Calculated properties

Task: estimate the MACE-MPA-0 (machine-learned potential) result for ZrMoGe (space group Pnma, no. 62).
Answer: unit-cell volume 211.2 Å³, number of formula units Z 4 and volume per atom 17.60 Å³

Task: estimate the HSE06 hybrid DFT result for InGa4Sb2P3 (space group Cm).
Answer: unit-cell volume 490.8 Å³ and number of formula units Z 2

Task: estimate the r²SCAN+rVV10 result for OsIr2 (space group Cmcm, no. 63).
Answer: unit-cell volume (Z = 8) 336.7 Å³

Task: estimate the r2SCAN meta-GGA result for TaGeSi (space group Cmmm, no. 65).
Answer: unit-cell volume (Z = 4) 183.6 Å³

Task: estimate the PET-OMat-S+D3(BJ) (machine-learned potential) result for Cd3InAlS6 (space group R3m, no. 160).
Answer: unit-cell volume (hexagonal axes) 763.5 Å³, number of atoms in the cell 33 and volume per atom 23.14 Å³

Q: What does r2SCAN meta-GGA give for silica (space group P6_322, no. 182)?
A: The unit-cell volume (Z = 4) is 188.1 Å³.

Q: What does HSE06+D3 give for In2S2Se (space group R-3m, no. 166)?
A: The unit-cell volume (hexagonal axes, 15 atoms) is 353.8 Å³ and the volume per atom is 23.58 Å³.

Task: estimate the PET-OMAD-S (machine-learned potential) result for Ga2Al2SbP3 (space group P3m1).
Answer: unit-cell volume 177.5 Å³ and number of formula units Z 1

Task: estimate the r2SCAN meta-GGA result for Ti3Ru2Fe (space group P4/mmm, no. 123).
Answer: unit-cell volume (Z = 1) 83.53 Å³

Q: What does vdW-DF3-opt1 give for alpha-tin monosulfide (remark: doubtful: it relaxed to a cell whose proportions differ from the given one's by over 8%)?
A: The unit-cell volume (Z = 4) is 193.4 Å³.

Task: estimate the r2SCAN meta-GGA result for TaNbPtAu (space group P4mm).
Answer: unit-cell volume 68.76 Å³, number of formula units Z 1 and volume per atom 17.19 Å³

Q: What does PET-OMat-S (machine-learned potential) give for ScAuGe (space group F-43m, no. 216)?
A: The unit-cell volume (Z = 4) is 248.9 Å³.

Q: What does DFT-LDA give for LiMg2Si4As7 (space group P21)?
A: The unit-cell volume is 613.5 Å³ and the number of atoms in the cell is 28.

Q: What does DFT (PBEsol) give for gold(III) chloride (space group P2_1/c, no. 14)?
A: The unit-cell volume (Z = 4) is 441.8 Å³.

Task: estimate the r2SCAN meta-GGA result for Sr2GaNbO6 (space group I4/m, no. 87).
Answer: unit-cell volume (20 atoms) 245.2 Å³ and volume per atom 12.26 Å³

Q: What does SevenNet-l3i5 (machine-learned potential) give for PtLi (space group Pmmn, no. 59)?
A: The unit-cell volume (4 atoms) is 58.97 Å³.